{"formula": "CoPt3", "sg": "Pm-3m", "xc": "r²SCAN", "shear modulus μ [GPa]": 96.4, "elastic modulus [GPa]": 255, "negative ratio of transverse to axial strain": 0.33, "D_calc [g/cm^3]": 18.4, "bulk modulus (K) [GPa]": 244, "universal anisotropic index": 0.30}
{"formula": "cubic MgO (magnesia)", "sg": "F-43m, no. 216", "measured": "MgO (Fm-3m): shear modulus 130.8 GPa; MgO (cubic, Fm-3m): Young's modulus 300 GPa (polycrystal, 293 K)", "xc": "r2SCAN+rVV10", "shear modulus μ [GPa]": 50, "elastic modulus [GPa]": 133}
{"formula": "cubic SbTe", "sg": "Fm-3m, no. 225", "xc": "r2SCAN+rVV10", "shear modulus μ [GPa]": 13, "elastic modulus [GPa]": 36}
{"formula": "monoclinic O₁₂SY₂Zr₅", "sg": "P2₁/m, no. 11", "xc": "r2SCAN+rVV10", "shear modulus μ [GPa]": 73, "elastic modulus [GPa]": 191}
{"formula": "hexagonal Al₃NiPt₂Zr₃", "sg": "P-62m, no. 189", "xc": "r²SCAN", "shear modulus μ [GPa]": 79.3, "elastic modulus [GPa]": 204, "negative ratio of transverse to axial strain": 0.29, "D_calc [g/cm^3]": 8.65, "bulk modulus (K) [GPa]": 161, "universal anisotropic index": 0.45}
{"formula": "tetragonal CaMg₂MnS₄", "sg": "I4/mmm, no. 139", "xc": "r²SCAN", "shear modulus μ [GPa]": 48.5, "elastic modulus [GPa]": 120, "negative ratio of transverse to axial strain": 0.23, "D_calc [g/cm^3]": 2.97, "bulk modulus (K) [GPa]": 74.1, "universal anisotropic index": 0.03}
{"formula": "tetragonal NbRuTa₂", "sg": "P4/mmm, no. 123", "xc": "r²SCAN", "shear modulus μ [GPa]": 98.0, "elastic modulus [GPa]": 258, "negative ratio of transverse to axial strain": 0.32, "D_calc [g/cm^3]": 13.9, "bulk modulus (K) [GPa]": 232, "universal anisotropic index": 0.37}
{"formula": "cubic AgCl₆CrRb₂", "sg": "Fm-3m, no. 225", "xc": "r²SCAN", "shear modulus μ [GPa]": 13, "elastic modulus [GPa]": 35}
{"formula": "triclinic In₂S₃Si", "sg": "P-1, no. 2", "xc": "r2SCAN+rVV10", "shear modulus μ [GPa]": 8.8, "elastic modulus [GPa]": 22.7, "negative ratio of transverse to axial strain": 0.30, "D_calc [g/cm^3]": 3.91, "bulk modulus (K) [GPa]": 18.0, "universal anisotropic index": 3.5}
{"formula": "orthorhombic B₂Fe₃", "sg": "Immm, no. 71", "xc": "r²SCAN", "shear modulus μ [GPa]": 121, "elastic modulus [GPa]": 306, "negative ratio of transverse to axial strain": 0.27, "D_calc [g/cm^3]": 7.01, "bulk modulus (K) [GPa]": 219, "universal anisotropic index": 1.5}
{"formula": "rhombohedral CuMg₂Pd₄Sb", "sg": "R-3m, no. 166", "xc": "r²SCAN", "shear modulus μ [GPa]": 28.2, "elastic modulus [GPa]": 78.7, "negative ratio of transverse to axial strain": 0.40, "D_calc [g/cm^3]": 8.75, "bulk modulus (K) [GPa]": 126, "universal anisotropic index": 11}
{"formula": "orthorhombic LuPtSi", "sg": "Pnma, no. 62", "xc": "r²SCAN", "shear modulus μ [GPa]": 72, "elastic modulus [GPa]": 186}
{"formula": "monoclinic B₂PdRh₃", "sg": "Pm, no. 6", "xc": "r²SCAN", "shear modulus μ [GPa]": 52.6, "elastic modulus [GPa]": 147, "negative ratio of transverse to axial strain": 0.40, "D_calc [g/cm^3]": 9.99, "bulk modulus (K) [GPa]": 232, "universal anisotropic index": 2.0}
{"formula": "orthorhombic BrCaCsI₃Na", "sg": "Pnma, no. 62", "xc": "r²SCAN", "shear modulus μ [GPa]": 7, "elastic modulus [GPa]": 17}
{"formula": "tetragonal BaS₂Sr", "sg": "P4/nmm, no. 129", "xc": "r2SCAN+rVV10", "shear modulus μ [GPa]": 29.9, "elastic modulus [GPa]": 74.8, "negative ratio of transverse to axial strain": 0.25, "D_calc [g/cm^3]": 3.99, "bulk modulus (K) [GPa]": 49.6, "universal anisotropic index": 0.81}
{"formula": "orthorhombic Ca₂Si₃Zn", "sg": "Fmmm, no. 69", "xc": "r²SCAN", "shear modulus μ [GPa]": 49.5, "elastic modulus [GPa]": 119, "negative ratio of transverse to axial strain": 0.21, "D_calc [g/cm^3]": 3.08, "bulk modulus (K) [GPa]": 63.3, "universal anisotropic index": 0.39}